We ran PET-OMAD-S+D3(BJ) (machine-learned potential) on Bi2Te3 (R-3m) and found that its volume of the unit cell (hexagonal axes, Z = 3) is 473.3 Å³. When GeSe2Sn (No. 160) is calculated with optB86b-vdW, the volume of the unit cell (hexagonal axes, 12 atoms) is 301.0 Å³. We ran DFT-PBE on InScSn2 (No. 225) and found that its volume of the unit cell is 413.9 Å³ and its number of atoms in the cell is 16. We ran DFT-r2SCAN on Cr4HfZn3 (No. 123) (remark: not the ground state) and found that its volume of the unit cell (8 atoms) is 123.5 Å³. We ran LC-ωPBE on Cd4KSb3 (No. 123) and found that its volume of the unit cell (8 atoms) is 240.0 Å³. We ran r2SCAN+rVV10 on Cl5IPdRb2 (No. 107) and found that its volume of the unit cell (Z = 2) is 506.3 Å³. We ran DFT-PBEsol on Cd2HgS3 (I-4m2) and found that its volume of the unit cell (12 atoms) is 300.5 Å³ and its volume per atom is 25.04 Å³. We ran DFT-HSE06 on HgF2 (Fm-3m) and found that its volume of the unit cell is 173.1 Å³ and its number of atoms in the cell is 12. We ran r2SCAN+rVV10 on γ-PdCl2 (P21/c) and found that its volume of the unit cell is 130.0 Å³ and its number of formula units Z is 2. We ran DFT (LDA) on Cu5Pd (No. 189) and found that its volume of the unit cell is 69.53 Å³ and its number of atoms in the cell is 6. When Ge4Pd3Pt (No. 6) is calculated with DFT-r2SCAN, the volume of the unit cell is 129.8 Å³, the number of atoms in the cell is 8 and the volume per atom is 16.23 Å³. We ran HSEsol+SOC on La4Au3Ag (Pmm2) and found that its volume of the unit cell is 216.6 Å³ and its number of atoms in the cell is 8. When CsMnO4Si (No. 166) is calculated with r2SCAN+U, the volume of the unit cell (hexagonal axes, Z = 6) is 780.8 Å³. We ran optB88-vdW on PbTe2Zn (No. 187) and found that its volume of the unit cell (Z = 2) is 316.4 Å³. We ran DFT-r2SCAN on Pd3Si5Sr (No. 160) and found that its volume of the unit cell (hexagonal axes) is 510.8 Å³ and its number of formula units Z is 3. When Mo5N8Si2 (No. 160) is calculated with DFT-r2SCAN, the volume of the unit cell (hexagonal axes) is 464.4 Å³, the number of atoms in the cell is 45 and the volume per atom is 10.32 Å³.